Crystal, Space group, Theory, Result
YTaB4, P6/mmm, PET-OMat-S (machine-learned potential), unit cell volume (Z = 1) 62.25 Å³
Cd3HgS2Te2, P3m1, Stillinger-Weber (force field), unit cell volume 232.5 Å³; number of formula units Z 1; volume per atom 29.07 Å³
BaMnCuAsTe, P4/nmm, r2SCAN+rVV10, unit cell volume 241.6 Å³; number of formula units Z 2
tetragonal ordered Sc0.5Ga0.5BN2, P-42m, PBEsol, volume of the conventional unit cell (8 atoms) 71.27 Å³; volume per atom 8.909 Å³
monoclinic SrAs2, P2_1/m, AM05, unit-cell volume 152.4 Å³; number of formula units Z 2; volume per atom 25.40 Å³
hexagonal V4Pd3, P6/mmm, HSE06, cell volume 99.48 Å³; number of atoms in the cell 7
tetragonal Nb3Ni4, I4/mmm, MACE-MPA-0 (machine-learned potential), volume of the conventional unit cell 196.9 Å³; number of formula units Z 2
orthorhombic HgSO4 (mercuric sulfate), Pmn2_1, rVV10, volume of the conventional unit cell (12 atoms) 158.9 Å³
monoclinic BaCaCu8P4, C2/m, PBEsol, unit cell volume 441.2 Å³; number of formula units Z 2
MnS, R-3m, PBEsol, volume of the unit cell (hexagonal axes) 95.71 Å³; number of formula units Z 3; volume per atom 15.95 Å³
orthorhombic Sr2BiNbO6, Amm2, LDA, volume of the unit cell 316.5 Å³; number of atoms in the cell 20; volume per atom 15.83 Å³
orthorhombic Ti2Zn5Si, Pbam, PBEsol, unit-cell volume (Z = 2) 224.3 Å³